[DFT-LDA] Mg3Sn2ZnO6 in P4mm, at 6 GPa: effective mass of electrons = 0.28 m_e
[r2SCAN+rVV10] δ-caesium lead iodide in Pnma, #62: effective mass of electrons = 0.58 m_e
[r2SCAN meta-GGA] F6 Pt1 Rh1 in P-1, #2: effective mass of electrons = 5.70 m_e
[r2SCAN meta-GGA] wurtzite AlAs in P63mc: effective mass of electrons = 0.32 m_e [expt.: AlAs (zinc blende, F-43m): electron mass = 0.71 m_e (density-of-states)]